Computed values

[PBEsol] Ge5La8Rh (No. 82), partner: Mg(0001), face: (1 0 1): DFT-PBEsol W_adh for the interface with Mg(0001) = 1.41 J/m²